DFT (r2SCAN) predicts that Sr₅CaZn₄ [P4/mmm] has a unit cell volume (10 atoms) of 331.0 Å³ and a volume per atom of 33.10 Å³.

PET-OMat-S (machine-learned potential) gives Ni₃Ag₃Sn₂ [Pm] a conventional cell volume (Z = 1) of 129.7 Å³.

MACE-MPA-0 (machine-learned potential) predicts that Al₂AsSb [P3m1] has a cell volume (12 atoms) of 317.0 Å³.

PET-OMat-S (machine-learned potential) predicts that Hf2CN [P4/mmm] has a conventional cell volume of 48.39 Å³, a number of atoms in the cell of 4 and a volume per atom of 12.10 Å³.

DFT (PBEsol) predicts that YW4Cu3O12 [Im-3] has a unit cell volume (40 atoms) of 429.1 Å³.

DFT (PBEsol) predicts that SrZrSeO₆ [P312] has a volume of the conventional unit cell of 124.7 Å³ and a number of formula units Z of 1.

DFT (r2SCAN) predicts that Ag3NbS3Te [R3m] has a volume of the unit cell (hexagonal axes, 24 atoms) of 685.1 Å³ and a volume per atom of 28.55 Å³.

DFT-LDA predicts that In₂Al₄N₅P [P3m1] has a unit-cell volume of 158.0 Å³ and a number of formula units Z of 1.

hybrid DFT (HSE06) predicts that CaY2Ag2Au [I4mm] has a unit cell volume of 584.8 Å³ and a number of atoms in the cell of 24.

DFT (PBEsol) predicts that Zr₆GeSi [P6̄m2] has a cell volume V (8 atoms) of 155.3 Å³.

r²SCAN+rVV10 predicts that ScPt₂In₂ [Pmmn] has a unit cell volume (10 atoms) of 199.0 Å³.

DFT (PBEsol) gives HfCrAs [Pnma] a volume of the unit cell of 184.4 Å³ and a number of formula units Z of 4.

MACE-MPA-0 (machine-learned potential) predicts that TaWNb₈ [P1̄] has a conventional cell volume of 180.4 Å³ and a number of formula units Z of 1.

rVV10 predicts that SmS2 [P21/c] has a volume of the unit cell of 264.0 Å³ and a number of formula units Z of 4.

DFT (r2SCAN) predicts that Cd2Zn2SSe3 [P3m1] has a cell volume V of 198.0 Å³ and a number of formula units Z of 1.

DFT (r2SCAN) predicts that Ti₂Ni₂In [P4/mbm] has a unit cell volume (10 atoms) of 147.3 Å³.